First-principles data

crystal  space group  theory  result
tetragonal NiCaGe  P4/nmm, no. 129  WC  unit cell volume 111.5 Å³; number of formula units Z 2; volume per atom 18.59 Å³
hexagonal lanthanum sesquioxide  -  r2SCAN+U  unit cell volume (Z = 1) 82.15 Å³